Within DFT (r2SCAN), GeTi3O8 (space group C2/m, No. 12) is found to have a cell volume V (24 atoms) of 243.3 Å³.
Within DFT (r2SCAN), ScCuAuAl (space group F-43m) is found to have a volume of the unit cell (Z = 4) of 258.2 Å³.
Within DFT (r2SCAN), Cu4Mg7GaAl4Se16 (space group P-4) is found to have a unit-cell volume of 1539 Å³ and a number of formula units Z of 2.
α-quartz SiO2 was studied in PBEsol+U, where its unit-cell volume equals 108.1 Å³, its number of atoms in the cell equals 9 and its volume per atom equals 12.02 Å³.
Within r2SCAN+U+rVV10, MnFeCl5 (space group C2/c) is found to have a unit-cell volume of 725.5 Å³ and a number of formula units Z of 4.
Within r2SCAN+D4, fluorite-type AuGa2 is found to have a volume of the unit cell (12 atoms) of 224.0 Å³ and a volume per atom of 18.66 Å³.
Within PET-MAD-S 1.6 (machine-learned potential), Ag2AuIn (space group F-43m, No. 216) is found to have a unit cell volume (16 atoms) of 295.3 Å³ and a volume per atom of 18.46 Å³.
Within hybrid DFT (HSE06), Sr3In2N4 (space group Pnna, No. 52) is found to have a cell volume (36 atoms) of 657.0 Å³.
Within DFT (r2SCAN), Y3TiO6 (space group R3, No. 146) is found to have a volume of the unit cell (hexagonal axes) of 401.4 Å³ and a number of atoms in the cell of 30.
Within DFT (r2SCAN), Ga3AlO3 (space group P21/c, No. 14) is found to have a unit cell volume (Z = 8) of 745.4 Å³.
Within MS-B86bl, WTa (space group Fd-3m, No. 227) is found to have a unit cell volume (16 atoms) of 265.2 Å³ and a volume per atom of 16.58 Å³.
Within DFT (r2SCAN), Pd3Pb3Bi4 (space group Cmcm, No. 63) is found to have a cell volume V (40 atoms) of 1063 Å³.
BaMgS2 (space group Pnma) was studied in hybrid DFT (HSE06), where its cell volume equals 420.5 Å³ and its number of formula units Z equals 4.
Within r2SCAN+U, NiPd2F6 (space group Pnnm, No. 58) is found to have a unit-cell volume of 235.1 Å³, a number of atoms in the cell of 18 and a volume per atom of 13.06 Å³.
Within DFT (r2SCAN), Al2B3N5 (space group Imm2, No. 44) is found to have a cell volume V of 151.5 Å³, a number of atoms in the cell of 20 and a volume per atom of 7.574 Å³.
MoPt2-type VNi2 was studied in SevenNet-l3i5 (machine-learned potential), where its unit-cell volume (Z = 2) equals 68.49 Å³ and its volume per atom equals 11.41 Å³.
Pd14InSb (space group P4/mmm, No. 123) was studied in DFT (r2SCAN), where its volume of the conventional unit cell (Z = 1) equals 247.5 Å³.
Within PBE+D3(BJ), LiH2N (space group Fddd, No. 70) is found to have a cell volume V (64 atoms) of 472.6 Å³.
Within r2SCAN+rVV10, La4BiO4I (space group C2/m, No. 12) is found to have a conventional cell volume (Z = 4) of 912.8 Å³.
Within r2SCAN+rVV10, SrPrCuSe3 (space group Pnma, No. 62) is found to have a cell volume of 615.4 Å³ and a number of formula units Z of 4.
Within hybrid DFT (HSE06), AlNbO4 (space group Cmmm, No. 65) is found to have a volume of the unit cell of 122.8 Å³ and a number of atoms in the cell of 12.
Hf2N2O (space group Cmc21, No. 36) was studied in DFT (PBE), where its volume of the unit cell equals 401.0 Å³, its number of formula units Z equals 4 and its volume per atom equals 20.05 Å³.
CeGdCl3 (space group C2/m, No. 12) was studied in r2SCAN+U, where its cell volume equals 576.6 Å³, its number of formula units Z equals 4 and its volume per atom equals 28.83 Å³.
Within PET-MAD-S 1.6 (machine-learned potential), YZrCu2In2 (space group P-6m2, No. 187) is found to have a volume of the conventional unit cell of 121.6 Å³ and a number of atoms in the cell of 6.
Within DFT (PBEsol), InBSb2 (space group P-4m2, No. 115) is found to have a conventional cell volume (Z = 2) of 202.3 Å³.
Within MS1, CsIBr2 (space group R-3m, No. 166) is found to have a cell volume V (hexagonal axes) of 523.4 Å³ and a number of formula units Z of 3.
Au6CdSb (space group Pmm2, No. 25) was studied in PET-OMat-S (machine-learned potential), where its conventional cell volume equals 153.8 Å³ and its number of formula units Z equals 1.
Within DFT (PBEsol), La3Ac (space group Pm-3m) is found to have a unit cell volume of 143.0 Å³ and a number of atoms in the cell of 4.
α-NaVO3 (space group C2/c, No. 15) was studied in rev-vdW-DF2, where its volume of the conventional unit cell equals 564.0 Å³ and its number of atoms in the cell equals 40.
Within r2SCAN+rVV10, CoOF (space group P3m1, No. 156) is found to have a unit cell volume of 29.76 Å³ and a number of formula units Z of 1.
HfZrCl8 (space group P2) was studied in optB88-vdW, where its conventional cell volume equals 266.2 Å³ and its number of formula units Z equals 1.
Within r2SCAN+rVV10, LiB2PS2 (space group I-4m2) is found to have a volume of the conventional unit cell of 164.5 Å³ and a number of atoms in the cell of 12.